First-principles data

| formula | space group | case | theory | remark | change in volume per atom [%] |
|---|---|---|---|---|---|
| trigonal Ga₃In₅P₄As₄ | P3m1 | Al-on-In substitution (site 3 of 5), 1 out of 15 | r2SCAN | doubtful: the cell may not be fully relaxed | -1.319 |